Simulation summary

Calculations on high-pressure clinoenstatite (magnesium metasilicate) with r2SCAN yield a ⟨ε_static⟩ of 7.2, a mean energy ⟨ħω⟩ of the polar phonon modes of 86 meV and a mean phonon frequency of 62 meV. Experiment gives MgSiO3 (enstatite, Pbca) a static permittivity of 8 (typical rounded value, at MHz to GHz).
With PBEsol, we obtain for the (010) Cu5IrZr6 surface in Cmmm (13.6 Å film) a WF of 3.74 eV.
With r2SCAN, we obtain for Y5W2C7 in Cmmm a rigidity modulus of 91.7 GPa, a Young's modulus E of 230 GPa, a lateral contraction ratio ν of 0.26, a mass per unit volume of 7.30 g cm⁻³, an inverse volume compressibility of 157 GPa and an elastic anisotropy index Aᵁ of 0.84.
Calculations on Au2AgBaSi in P4/mmm with r2SCAN yield a ρ × λ (worst axis) of 34.3 ×10⁻¹⁶ Ω m².